First-principles data

CaGe2Zn2 [C2/m, no. 12] | r2SCAN | mean Bader charge (Ca): 1.42 e | mean Bader charge (Zn): 0.11 e | mean Bader charge (Ge): -0.82 e
GePd6SbSr2 [C2/m, no. 12] | r2SCAN | mean Bader charge (Sr): 1.46 e | mean Bader charge (Pd): -0.52 e | mean Bader charge (Ge): 0.20 e | mean Bader charge (Sb): 0.02 e